## Ta5AuS [F-43m]
DFT (r2SCAN) results
electronic density of states N(E_F) with SO coupling: 0.48 per eV per atom

## NbMnGa2 [P4/mmm]
DFT (r2SCAN) results
400–700 nm absorption cross section per volume of a sphere in water in the small-particle limit: 14 μm²/μm³
700–1350 nm absorption cross section per volume of a sphere in water in the small-particle limit: 4.4 μm²/μm³

## C(0001) [P63/mmc] with a ZrN(100) [Fm-3m] overlayer
r²SCAN+rVV10 results
work of separation (WoS): 0.848 J/m2
minimum atom–atom distance between film and substrate: 2.68 Å
V_CPD: -2.22 eV

## GaCrF6 [P312], temperature: 300
Boltzmann equation in the hybrid HSE06 results
remark: without scattering by spins
average lattice thermal conductivity at 300 K (HSE06): 13.8 W m-1 K-1
lowest directional lattice thermal conductivity at 300 K from the Boltzmann transport equation with HSE06: 11.65 W m-1 K-1
ratio of maximum to minimum directional lattice thermal conductivity at 300 K from the Boltzmann transport equation with HSE06: 1.56

## Ir2S3 [Pbcn], on the r2SCAN structure
RPA results
heat of formation: -0.44 eV per atom
experimental value: formation enthalpy = -58.4 kcal/mol (298 K)

## ZrPt4Sn [F-43m], with the lattice vectors of ZrNi4Sn
MACE-MPA-0 (machine-learned potential) results
lowest optical phonon frequency at Γ (imaginary shown as negative): -114.0 cm-1

## fluorite-type SiO2 [Fm-3m]
CHGNet 0.3.0 (machine-learned potential) results
ΔE relative to P3121: 1162 meV atom⁻¹

## Pt6CuGa [P4/mmm]
DFT (r2SCAN) results
interband ε_2 at 3 eV: 14
interband ε_2 at 5 eV: 5.6